DFT results

Task: estimate the r2SCAN+U+rVV10 result for Ga2CrO5 (space group P2/m).
Answer: cell volume V (Z = 8) 672.6 Å³